Within r2SCAN+rVV10, Ca2SiSe4 (space group P21/m) is found to have an E above hull of 50 meV/atom, a cohesive energy of the solid of 4.37 eV/atom and a ρ_calc of 4.01 g/cm3.

Ca2ZnO2Br2 (space group I4/mmm) was studied in r2SCAN+rVV10, where its E above hull equals 40 meV/atom, its cohesive energy of the solid equals 4.48 eV/atom and its ρ_calc equals 4.35 g/cm3.

Within r2SCAN+rVV10, Sb2O2(SO4) (space group P2_12_12) is found to have an E above hull of 0.0 meV/atom, a cohesive energy of the solid of 4.34 eV/atom, a ρ_calc of 4.60 g/cm3 and a formation energy with SOC of -1.467 eV/atom. Experimentally, Sb2O2(SO4) (phase not stated) has a density of 4.89 g/cm³ (listed as specific gravity).

RbPuSn2F8 (space group P2/m) was studied in r2SCAN+rVV10, where its E above hull equals 81 meV/atom, its cohesive energy of the solid equals 4.63 eV/atom, its ρ_calc equals 5.79 g/cm3 and its formation energy with SOC equals -3.064 eV/atom.

Within r2SCAN+rVV10, C12H26Cl2N2O4Pd (space group P-1) is found to have an E above hull of 202 meV/atom, a cohesive energy of the solid of 4.18 eV/atom and a ρ_calc of 1.90 g/cm3.

Within DFT-r2SCAN, Tl4WO5 (space group I4/m) is found to have an E above hull of 11 meV/atom, a cohesive energy of the solid of 4.48 eV/atom, a ρ_calc of 9.90 g/cm3 and a formation energy with SOC of -1.363 eV/atom.

Within DFT-r2SCAN, BaPdF4 (space group Fddd) is found to have an E above hull of 75 meV/atom, a cohesive energy of the solid of 4.35 eV/atom and a ρ_calc of 5.17 g/cm3. In experiments on BaPdF4 (KBrF4 type, I4/mcm), the density is 5.16 g/cm³ (X-ray).

Within r2SCAN+rVV10, Cs2U2S5 (space group Cmce) is found to have an E above hull of 0.0 meV/atom, a cohesive energy of the solid of 4.98 eV/atom, a ρ_calc of 6.06 g/cm3 and a formation energy with SOC of -1.764 eV/atom.